First-principles data

According to DFT-r2SCAN, intermetallic TiVRhAl [#216] has a Bader partial charge averaged over Ti sites of 1.28 e, a Bader partial charge averaged over V sites of 0.37 e, a Bader partial charge averaged over Rh sites of -2.75 e and a Bader partial charge averaged over Al sites of 1.10 e.
At the DFT-r2SCAN level, orthorhombic arsenic pentoxide (T = 300 K) shows an a-axis κ_ph within one 100 nm crystallite of 6.4 W/m-K, a grain-interior phonon thermal conductivity parallel to b at 100 nm grain size of 1.9 W/m-K and a κ_L along c in a single 100 nm grain of 2.2 W/m-K.
At the DFT-r2SCAN level, intermetallic Rh2IrIn3 [#65] shows a worst-axis ρ_0λ of 19.1 ×10⁻¹⁶ Ω m².
According to r²SCAN+rVV10, orthorhombic Hf3AlN(001)/rhombohedral CdCl2(0001) (remark: this method failed a lab check: work of separation) has a work of separation per unit area of 1.48 J/m^2.
According to DFT-r2SCAN, intermetallic Ta6Rh5Pt [#71] has a bulk modulus B_0 of 259 GPa.
At the DFT-r2SCAN level, the lutetium hafnium hydride LuHfH4 [#123] shows a small-sphere absorption in water over the 400–700 nm range of 20 μm²/μm³ and a small-sphere absorption in water over the 700–1350 nm range of 9.5 μm²/μm³.
At the r²SCAN+rVV10 level, MnGaAlSe4 [I-4] shows a total magnetic moment per atom of 0.00 Bohr magnetons per atom.
According to r²SCAN+rVV10, C2H4O6P2Sn2 [P21/c] has a theoretical SOC-corrected minimum direct gap of 3.98 eV.
At the DFT-r2SCAN level, the lanthanum rhodium iridium arsenide La2RhIr3As4 [#115] shows an ω_p of 3.23 eV, a v_F,rms of 3.77 ×10⁵ m/s, an electrical resistivity times electron MFP of 19.2 ×10⁻¹⁶ Ω m², a minimum plasma frequency of 2.22 eV, a highest plasma frequency ω_p in any direction of 3.64 eV and a resistivity × MFP along the best axis of 15.4 ×10⁻¹⁶ Ω m².
According to r²SCAN+rVV10, the 1T-TaS2/monolayer phosphorene junction has an unrelaxed W_sep of 0.307 J/m^2, a vertical separation d_z at the interface of 3.324 Å, a work function Φ of the contact of 5.194 eV and a change in E_vac after adding the 2D layer of -0.083 eV.
According to DFT-HSE06, BaSrOTe [#129] (superlattice with 1/1 periodicity) has an atomic volume of 29.7 Å³/atom.
At the r²SCAN+U+rVV10 level, the sodium cerium manganese chloride Na2CeMnCl8 [#10] shows a Mn–Cl nearest-neighbor distance of 2.39 Å, a Ce–Cl nearest-neighbor distance of 2.60 Å and a Na–Cl nearest-neighbor distance of 2.69 Å.
At the r²SCAN+rVV10 level, orthorhombic CoGe2(110)/tetragonal CuGaSe2(101) shows a shortest interfacial contact distance of 2.21 Å.
At the r²SCAN with HSE06 band edges level, O_i in Ba2GeO4 (barium orthogermanate) [#14] shows an emission FWHM at 300 K for electron capture in charge state -1 of 0.86 eV.
At the DFT-r2SCAN level, the zirconium titanium selenide ZrTiSe6 [#2] (in the ZrTiTe6 lattice) shows a theoretical band-gap energy of 1.04 eV.
At the r²SCAN+SOC level, Pb2Bi2Se5 [P-3m1] (remark: The undoped crystal's own electrons and holes change the coefficient by 10 μV/K or more up to 10¹⁸ per cm³ at 300 K, up to 10¹⁹ at 600 K and up to 10²⁰ at 900 K, and the second set's often at heavier doping and lower temperature too. Those values hang on the gap, and on giving electrons and holes the same relaxation time. r2SCAN usually makes a gap too narrow. HSE06 gives these bands a gap of 0.30 eV) shows a S_a (undoped, 300 K) of -96 μV K⁻¹, a thermopower S (undoped, c direction, 600 K) of 284 μV K⁻¹ and a thermopower S (undoped, c direction, 900 K) of 336 μV K⁻¹.
According to PET-OMat-S (machine-learned potential), KCaBr3 (potassium calcium bromide) [#63] (under biaxial strain of -2.25% in the (001) plane) (remark: without LO-TO splitting) has a highest Γ-point phonon frequency of 210 cm^-1.
At the r²SCAN+rVV10 level, the thallium silver hafnium selenide Tl2Ag2HfSe4 [#12] shows an atomic volume of 24.7 Å³/atom.
At the r²SCAN+rVV10 level, GdYCBr2 [#156] shows a Br 4p orbital occupancy per atom of 5.3 and a normalized first moment of the occupied Br 4p projected density of states about the VBM of -3.23 eV.
At the DFT-r2SCAN level, intermetallic La2Co4GaAl [#164] shows a V_zz(La) of -12.1 ×10²¹ V/m², a η of the EFG at La of 0.00, a La quadrupolar coupling constant C_Q (absolute value) of 60.1 MHz, a highest zero-field quadrupole resonance frequency of the La nuclei of 12.9 MHz, a V_zz(Ga) of 12.3 ×10²¹ V/m² and a η of the EFG at Ga of 0.00.
At the DFT-r2SCAN level, SrAgAl2Si [Imm2] shows a G-modulus of 49.2 GPa, an E of 119 GPa, a Poisson's ratio of 0.21, a D_calc of 4.43 g/cm3, a bulk modulus of 68.5 GPa and a universal anisotropy index (5G_V/G_R + K_V/K_R − 6) of 0.13.
According to DFT-r2SCAN, LiSi2B [#137] has a vibrational Helmholtz free energy at 50 K of 73 meV per atom, a vibrational Helmholtz free energy at 100 K of 73 meV per atom, a vibrational Helmholtz free energy at 200 K of 68 meV per atom, a vibrational Helmholtz free energy at 298 K of 55 meV per atom, a vibrational Helmholtz free energy at 600 K of -16 meV per atom and a vibrational Helmholtz free energy at 1000 K of -167 meV per atom.
According to DFT-r2SCAN, Tl2BaIrO6 [Pmn21] has an Ir-site μ_spin magnitude (incl. SOC) of 0.51 Bohr magnetons.
According to r²SCAN+rVV10, Te3Se [P4/mmm] has a L* of 99, a CIELAB a* of 0.00, a b* (CIELAB color) of 0.00 and a chroma (C*_ab) of 0.00.